First-principles data

Dy<sub>2</sub>TeSe<sub>2</sub> (Immm, #71) by r²SCAN+rVV10 -> maximum acousto-optic figure of merit M<sub>2</sub> for longitudinal waves 91.79 10⁻¹⁵ s³/kg, Brillouin figure (n⁷p²/ρv)_max 1920.9 10⁻⁹ m² s/kg, dn_avg/dP 35.29 10⁻³ per GPa, max. stress optical coefficient (SOC) 25.73 per TPa
alpha-Zn<sub>2</sub>V<sub>2</sub>O<sub>7</sub> (C2/c, #15) by r²SCAN+D4 -> maximum acousto-optic figure of merit M<sub>2</sub> for longitudinal waves 26.03 10⁻¹⁵ s³/kg, Brillouin figure (n⁷p²/ρv)_max 700.3 10⁻⁹ m² s/kg, dn_avg/dP 18.41 10⁻³ per GPa, max. stress optical coefficient (SOC) 11.6 per TPa